With DFT-r2SCAN, we obtain for Y₃Mg₂VS₈ (R-3m) an energy above the convex hull of 58 meV/atom, a cohesive energy of 5.08 eV/atom and a ρ of 3.17 g/cm³.
With r²SCAN+rVV10, we obtain for Ba2CdAsP (Cmc21) an energy above the convex hull of 0.0 meV/atom, a cohesive energy of 3.61 eV/atom and a ρ of 5.24 g/cm³.